With r2SCAN + SOC, we obtain for electron carriers in AgC₂O₂ (space group P2₁/c, monoclinic) a thermopower S with 1e+18 carriers/cm³ at 900 K of -569 μV K⁻¹, a thermopower S with 1e+19 carriers/cm³ at 900 K of -371 μV K⁻¹ and a thermopower S with 1e+20 carriers/cm³ at 900 K of -183 μV K⁻¹. Calculations on hole-type charge carriers in AgBi₂Se₃Cl (space group P2₁/m, monoclinic) with HSE06 + SOC yield a thermopower S with 1e+18 carriers/cm³ at 900 K of 297 μV K⁻¹, a thermopower S with 1e+19 carriers/cm³ at 900 K of 527 μV K⁻¹, a thermopower S with 1e+20 carriers/cm³ at 900 K of 345 μV K⁻¹ and a thermopower S with 1e+21 carriers/cm³ at 900 K of 148 μV K⁻¹. Calculations on electron carriers in Cu₃VTe₂S₂ (space group Cmm2, orthorhombic) with r2SCAN + SOC (remark: The undoped crystal's own electrons and holes change the coefficient by 10 μV/K or more up to 10¹⁸ per cm³ at 600 K and up to 10²⁰ at 900 K, and the second set's often at heavier doping and lower temperature too. Those values, of which some even have their sign reversed, hang on the gap, and on giving electrons and holes the same relaxation time. r2SCAN usually makes a gap too narrow) yield a thermopower S with 1e+18 carriers/cm³ at 900 K of 279 μV K⁻¹, a thermopower S with 1e+19 carriers/cm³ at 900 K of -17 μV K⁻¹, a thermopower S with 1e+20 carriers/cm³ at 900 K of -418 μV K⁻¹ and a thermopower S with 1e+21 carriers/cm³ at 900 K of -245 μV K⁻¹. With HSE06 + SOC, we obtain for electron carriers in Mg₆HfS₈ (space group Fm3̄m, cubic) a thermopower S with 1e+18 carriers/cm³ at 900 K of -759 μV K⁻¹, a thermopower S with 1e+19 carriers/cm³ at 900 K of -561 μV K⁻¹, a thermopower S with 1e+20 carriers/cm³ at 900 K of -363 μV K⁻¹ and a thermopower S with 1e+21 carriers/cm³ at 900 K of -168 μV K⁻¹.